Calculated properties

Q: What does hybrid DFT (HSE06) give for BaCuZnGe2 (space group I-4m2, #119)?
A: The unit-cell volume is 209.6 Å³ and the number of atoms in the cell is 10.